Simulation summary

Ge$_{0.875}$Sn$_{0.125}$/Si$_{0.1875}$Ge$_{0.8125}$ heterostructure grown on Ge(001)
functional: HSE06 with spin–orbit coupling
barrier height for electrons going from the first layer to the second layer: 0.0702 eV
barrier height for holes going from the first layer to the second layer: 0.370 eV
theoretical energy gap of the second layer: 0.824 eV

PbZr$_{0.5}$Sn$_{0.5}$O$_{3}$/BaSnO$_{3}$ heterostructure grown on PbZr$_{0.5}$Sn$_{0.5}$O$_{3}$(001)
functional: a dielectric-dependent hybrid with spin–orbit coupling
remark: this method failed a lab check: barrier for electrons
barrier height for electrons going from the first layer to the second layer: -1.580 eV

AlP/Al$_{0.25}$Ga$_{0.75}$P heterostructure grown on GaP$_{0.875}$Sb$_{0.125}$(001)
functional: HSE06 with spin–orbit coupling
barrier height for electrons going from the first layer to the second layer: 0.405 eV
barrier height for holes going from the first layer to the second layer: -0.475 eV
theoretical energy gap of the first layer: 2.144 eV
theoretical energy gap of the second layer: 2.074 eV

Zn$_{0.8125}$Cd$_{0.1875}$Se/Hg$_{0.0625}$Mg$_{0.9375}$S heterostructure grown on GaAs(001)
functional: HSE06 with spin–orbit coupling
barrier height for electrons going from the first layer to the second layer: 0.362 eV
barrier height for holes going from the first layer to the second layer: 1.381 eV
theoretical energy gap of the first layer: 2.067 eV
theoretical energy gap of the second layer: 3.809 eV

In0.75Al0.25As0.3125P0.6875/InP on InP(001)
functional: HSE06 with spin–orbit coupling
barrier height for electrons going from the first layer to the second layer: -0.184 eV
barrier height for holes going from the first layer to the second layer: 0.063 eV
theoretical energy gap of the first layer: 1.506 eV
theoretical energy gap of the second layer: 1.384 eV

GaAs/AlAs on Al0.5Ga0.5As(001)
functional: HSE06 with spin–orbit coupling
barrier height for electrons going from the first layer to the second layer: 0.100 eV
barrier height for holes going from the first layer to the second layer: 0.594 eV
theoretical energy gap of the first layer: 1.288 eV
theoretical energy gap of the second layer: 1.982 eV
measured: the interface of AlAs with GaAs: valence band offset 0.4 eV (in size, (110) face, GaAs grown on AlAs, approximate, XPS); the interface of GaAs with AlAs: conduction band offset 0.29 eV (AlAs's edge is the higher, 300 K)

InP/In0.625Ga0.375As0.9375P0.0625 on InP(001)
functional: HSE06 with spin–orbit coupling
barrier height for electrons going from the first layer to the second layer: -0.354 eV
barrier height for holes going from the first layer to the second layer: -0.434 eV
theoretical energy gap of the first layer: 1.384 eV
theoretical energy gap of the second layer: 0.595 eV

SrSn$_{0.75}$Ge$_{0.25}$O$_{3}$/CaZrO$_{3}$ heterostructure grown on SrTiO$_{3}$(001)
functional: a dielectric-dependent hybrid with spin–orbit coupling
remark: this method failed a lab check: barrier for electrons
barrier height for electrons going from the first layer to the second layer: 2.270 eV

In$_{0.625}$Ga$_{0.375}$As/AlAs$_{0.5625}$Sb$_{0.4375}$ heterostructure grown on InP(001)
functional: HSE06 with spin–orbit coupling
barrier height for electrons going from the first layer to the second layer: 0.910 eV
barrier height for holes going from the first layer to the second layer: 0.106 eV
theoretical energy gap of the first layer: 0.536 eV
theoretical energy gap of the second layer: 1.55 eV

In$_{0.25}$Ga$_{0.75}$As/GaAs$_{0.75}$Sb$_{0.25}$ heterostructure grown on GaAs$_{0.75}$Sb$_{0.25}$(001)
functional: HSE06 with spin–orbit coupling
barrier height for electrons going from the first layer to the second layer: 0.224 eV
barrier height for holes going from the first layer to the second layer: -0.233 eV
theoretical energy gap of the first layer: 0.871 eV
theoretical energy gap of the second layer: 0.863 eV

GaAs$_{0.875}$P$_{0.125}$/In$_{0.125}$Ga$_{0.875}$As heterostructure grown on GaAs(001)
functional: HSE06 with spin–orbit coupling
barrier height for electrons going from the first layer to the second layer: -0.215 eV
barrier height for holes going from the first layer to the second layer: -0.097 eV
theoretical energy gap of the first layer: 1.401 eV
theoretical energy gap of the second layer: 1.089 eV

In$_{0.1875}$Al$_{0.8125}$As/In$_{0.5}$Ga$_{0.5}$P heterostructure grown on GaAs(001)
functional: HSE06 with spin–orbit coupling
barrier height for electrons going from the first layer to the second layer: -0.002 eV
barrier height for holes going from the first layer to the second layer: 0.094 eV
theoretical energy gap of the first layer: 1.848 eV
theoretical energy gap of the second layer: 1.940 eV

CdSe$_{0.375}$Te$_{0.625}$/Zn$_{0.0625}$Mg$_{0.9375}$Se$_{0.25}$Te$_{0.75}$ heterostructure grown on CdSe$_{0.8125}$Te$_{0.1875}$(001)
functional: HSE06 with spin–orbit coupling
barrier height for electrons going from the first layer to the second layer: 1.131 eV
barrier height for holes going from the first layer to the second layer: 0.564 eV
theoretical energy gap of the first layer: 1.084 eV
theoretical energy gap of the second layer: 2.779 eV

KNb0.5Sb0.5O3/PbHf0.75Ti0.25O3 on KNbO3(001)
functional: a dielectric-dependent hybrid with spin–orbit coupling
remark: this method failed a lab check: barrier for electrons
barrier height for electrons going from the first layer to the second layer: -0.178 eV

AlAs$_{0.5625}$Sb$_{0.4375}$/In$_{0.5}$Ga$_{0.5}$As heterostructure grown on InP(001)
functional: HSE06 with spin–orbit coupling
barrier height for electrons going from the first layer to the second layer: -0.798 eV
theoretical energy gap of the first layer: 1.553 eV
theoretical energy gap of the second layer: 0.652 eV

Hg$_{0.375}$Cd$_{0.625}$Te/Cd$_{0.75}$Mg$_{0.25}$Te heterostructure grown on CdTe(001)
functional: HSE06 with spin–orbit coupling
barrier height for electrons going from the first layer to the second layer: 0.695 eV
barrier height for holes going from the first layer to the second layer: 0.345 eV
theoretical energy gap of the first layer: 0.603 eV
theoretical energy gap of the second layer: 1.643 eV

In0.125Ga0.875As/Al0.25Ga0.75As on AlP0.75Sb0.25(001)
functional: HSE06 with spin–orbit coupling
barrier height for electrons going from the first layer to the second layer: 0.333 eV
barrier height for holes going from the first layer to the second layer: 0.204 eV
theoretical energy gap of the first layer: 1.10 eV
theoretical energy gap of the second layer: 1.63 eV

In$_{0.125}$Ga$_{0.875}$As/In$_{0.5625}$Al$_{0.4375}$P heterostructure grown on GaAs(001)
functional: HSE06 with spin–orbit coupling
barrier height for electrons going from the first layer to the second layer: 0.372 eV
barrier height for holes going from the first layer to the second layer: 0.742 eV
theoretical energy gap of the first layer: 1.09 eV
theoretical energy gap of the second layer: 2.20 eV

GaAs$_{0.5}$P$_{0.5}$/Al$_{0.1875}$Ga$_{0.8125}$As$_{0.0625}$P$_{0.9375}$ heterostructure grown on GaP$_{0.9375}$Sb$_{0.0625}$(001)
functional: HSE06 with spin–orbit coupling
barrier height for electrons going from the first layer to the second layer: -0.155 eV
barrier height for holes going from the first layer to the second layer: 0.412 eV
theoretical energy gap of the first layer: 1.901 eV
theoretical energy gap of the second layer: 2.157 eV

In$_{0.6875}$Al$_{0.3125}$As$_{0.75}$Sb$_{0.25}$/Al$_{0.75}$Ga$_{0.25}$Sb heterostructure grown on GaSb(001)
functional: HSE06 with spin–orbit coupling
barrier height for electrons going from the first layer to the second layer: 0.933 eV
barrier height for holes going from the first layer to the second layer: -0.188 eV
theoretical energy gap of the first layer: 0.605 eV
theoretical energy gap of the second layer: 1.350 eV

LaScO3/Sr0.5Pb0.5ZrO3 on Sr0.5Pb0.5ZrO3(001)
functional: a dielectric-dependent hybrid with spin–orbit coupling
remark: this method failed a lab check: barrier for electrons
barrier height for electrons going from the first layer to the second layer: -1.052 eV

β-Al$_{1.25}$In$_{0.5}$Ga$_{0.25}$O$_{3}$/β-Al$_{1.5}$In$_{0.25}$Ga$_{0.25}$O$_{3}$ heterostructure grown on β-Al$_{1.5}$In$_{0.25}$Ga$_{0.25}$O$_{3}$(010)
functional: a dielectric-dependent hybrid with spin–orbit coupling
barrier height for electrons going from the first layer to the second layer: 0.670 eV
theoretical energy gap of the first layer: 5.675 eV
theoretical energy gap of the second layer: 6.358 eV

Si$_{0.15625}$Ge$_{0.84375}$/Si heterostructure grown on Si(110)
functional: HSE06 with spin–orbit coupling
barrier height for electrons going from the first layer to the second layer: -0.140 eV
barrier height for holes going from the first layer to the second layer: 0.900 eV
theoretical energy gap of the first layer: 0.362 eV
theoretical energy gap of the second layer: 1.123 eV

InP$_{0.5625}$Sb$_{0.4375}$/InAs$_{0.625}$P$_{0.375}$ heterostructure grown on GaSb(001)
functional: HSE06 with spin–orbit coupling
barrier height for electrons going from the first layer to the second layer: -0.298 eV
barrier height for holes going from the first layer to the second layer: 0.303 eV
theoretical energy gap of the first layer: 0.513 eV
theoretical energy gap of the second layer: 0.517 eV

Al$_{0.375}$Ga$_{0.625}$As$_{0.875}$P$_{0.125}$/Al$_{0.125}$Ga$_{0.875}$As heterostructure grown on GaAs(001)
functional: HSE06 with spin–orbit coupling
barrier height for electrons going from the first layer to the second layer: -0.282 eV
barrier height for holes going from the first layer to the second layer: -0.184 eV
theoretical energy gap of the first layer: 1.904 eV
theoretical energy gap of the second layer: 1.439 eV

CaZrO3/LaGa0.5Lu0.5O3 on LaInO3(001)
functional: a dielectric-dependent hybrid with spin–orbit coupling
remark: this method failed a lab check: barrier for electrons
barrier height for electrons going from the first layer to the second layer: 1.242 eV

In$_{0.1875}$Ga$_{0.8125}$As/InAs$_{0.6875}$P$_{0.3125}$ heterostructure grown on InP(001)
functional: HSE06 with spin–orbit coupling
barrier height for electrons going from the first layer to the second layer: -0.108 eV
barrier height for holes going from the first layer to the second layer: 0.112 eV
theoretical energy gap of the first layer: 0.626 eV
theoretical energy gap of the second layer: 0.631 eV

Ge/Si$_{0.96875}$Ge$_{0.03125}$ heterostructure grown on Si(001)
functional: HSE06 with spin–orbit coupling
barrier height for electrons going from the first layer to the second layer: -0.385 eV
barrier height for holes going from the first layer to the second layer: 1.027 eV
theoretical energy gap of the first layer: 0.455 eV
theoretical energy gap of the second layer: 1.097 eV

Al$_{0.8125}$Ga$_{0.1875}$N/Al$_{0.9375}$Ga$_{0.0625}$N heterostructure grown on AlN(0001)
functional: HSE06 with spin–orbit coupling
barrier height for electrons going from the first layer to the second layer: 0.245 eV
theoretical energy gap of the first layer: 5.18 eV
theoretical energy gap of the second layer: 5.47 eV

Hg$_{0.0625}$Zn$_{0.9375}$Te/MgSe$_{0.75}$Te$_{0.25}$ heterostructure grown on Zn$_{0.5625}$Cd$_{0.4375}$Te(001)
functional: HSE06 with spin–orbit coupling
barrier height for electrons going from the first layer to the second layer: 0.0951 eV
barrier height for holes going from the first layer to the second layer: 1.09 eV
theoretical energy gap of the first layer: 1.58 eV
theoretical energy gap of the second layer: 2.76 eV

Al0.125Ga0.875As0.5P0.5/GaP on GaP(110)
functional: HSE06 with spin–orbit coupling
barrier height for electrons going from the first layer to the second layer: 0.187 eV
barrier height for holes going from the first layer to the second layer: 0.349 eV
theoretical energy gap of the first layer: 1.683 eV
theoretical energy gap of the second layer: 2.218 eV

GaSb/GaAs0.0625Sb0.9375 on InAs(001)
functional: HSE06 with spin–orbit coupling
barrier height for electrons going from the first layer to the second layer: -0.0996 eV
barrier height for holes going from the first layer to the second layer: 0.0371 eV
theoretical energy gap of the first layer: 0.610 eV
theoretical energy gap of the second layer: 0.548 eV